Calculated properties

1. MgGa2SiN4 in I-42m, C(N) center: r2SCAN with HSE06 band edges ZPL energy for electron capture by the 0 charge state 2.13 eV, lattice reorganization energy λ (e⁻ capture, initial q = 0) 0.63 eV, mean energy of the phonons coupled to electron capture by a center of charge 0 74 meV, lower-bound Huang-Rhys factor for capture of an electron by the defect with charge 0 8.6, classical barrier for nonradiative electron capture in the 0 charge state 0.88 eV, PL band maximum ħω_max for radiative capture of a CBM electron in charge state 0 1.50 eV
2. α-BeCl2, Ga(Be) center: r2SCAN+rVV10 with HSE06 band edges ZPL energy for electron capture by the +1 charge state 4.17 eV, lattice reorganization energy λ (e⁻ capture, initial q = +1) 1.62 eV, mean energy of the phonons coupled to electron capture by a center of charge +1 38 meV, lower-bound Huang-Rhys factor for capture of an electron by the defect with charge +1 42.6, classical barrier for nonradiative electron capture in the +1 charge state 1.01 eV, PL band maximum ħω_max for radiative capture of a CBM electron in charge state +1 2.55 eV
3. CaMgP2O7 in P-1, Mg(Ca) center: r2SCAN with HSE06 band edges ZPL energy for electron capture by the +1 charge state 5.90 eV, lattice reorganization energy λ (e⁻ capture, initial q = +1) 1.58 eV, mean energy of the phonons coupled to electron capture by a center of charge +1 84 meV, lower-bound Huang-Rhys factor for capture of an electron by the defect with charge +1 18.9, classical barrier for nonradiative electron capture in the +1 charge state 2.96 eV, PL band maximum ħω_max for radiative capture of a CBM electron in charge state +1 4.33 eV
4. AgIr(SO4)2 in C2/m, H(i) center: r2SCAN with HSE06 band edges (remark: further charges may be stable) zero-phonon line energy E_ZPL for capture of a hole by the defect with charge -1 1.87 eV, reorganization energy for hole capture by the q = -1 defect 0.84 eV, PL peak position for radiative hole capture by the -1 charge state 1.04 eV, FWHM at room temperature of the luminescence from hole capture by a centre of charge -1 0.52 eV
5. L-Mg2NF, V(N) center: r2SCAN with HSE06 band edges (remark: further charges may be stable) ZPL energy for electron capture by the +2 charge state 2.36 eV, lattice reorganization energy λ (e⁻ capture, initial q = +2) 0.89 eV, mean energy of the phonons coupled to electron capture by a center of charge +2 53 meV, lower-bound Huang-Rhys factor for capture of an electron by the defect with charge +2 16.7, classical barrier for nonradiative electron capture in the +2 charge state 0.61 eV, PL band maximum ħω_max for radiative capture of a CBM electron in charge state +2 1.47 eV
6. NaGaO2 in Pna21, C(O) center, site 4a at 0.04 0.59 0.36: r2SCAN with HSE06 band edges (remark: further charges may be stable) ZPL energy for electron capture by the +2 charge state 2.36 eV, lattice reorganization energy λ (e⁻ capture, initial q = +2) 1.36 eV, mean energy of the phonons coupled to electron capture by a center of charge +2 93 meV, classical barrier for nonradiative electron capture in the +2 charge state 0.19 eV, PL band maximum ħω_max for radiative capture of a CBM electron in charge state +2 1.00 eV, spectral width of the emission at room temperature (e⁻ capture, initial q = +2) 0.86 eV
7. Ag6Mo10O33 in P-1, Sr(Ag) center, site 2i at 0.16 0.48 0.21: r2SCAN with HSE06 band edges (remark: further charges may be stable) zero-phonon line energy E_ZPL for capture of a hole by the defect with charge 0 2.42 eV, reorganization energy for hole capture by the q = 0 defect 0.55 eV, average phonon energy ⟨ħω⟩ for hole trapping at a defect of charge 0 81 meV, classical hole capture barrier (q = 0) 1.56 eV, PL peak position for radiative hole capture by the 0 charge state 1.86 eV, FWHM at room temperature of the luminescence from hole capture by a centre of charge 0 0.52 eV
8. KLaS2 in R-3m, P(S) center: r2SCAN+rVV10 with HSE06 band edges ZPL energy for electron capture by the 0 charge state 1.73 eV, lattice reorganization energy λ (e⁻ capture, initial q = 0) 0.49 eV, mean energy of the phonons coupled to electron capture by a center of charge 0 26 meV, lower-bound Huang-Rhys factor for capture of an electron by the defect with charge 0 18.7, classical barrier for nonradiative electron capture in the 0 charge state 0.79 eV, PL band maximum ħω_max for radiative capture of a CBM electron in charge state 0 1.24 eV